Calculated properties

When La6SnTe7 (P21) is calculated with r2SCAN+rVV10, the volumetric mass density is 6.78 g/cm^3, the signed distance to the hull of all other phases (positive above) is -13 meV/atom and the cohesive energy Ec is 5.09 eV atom⁻¹.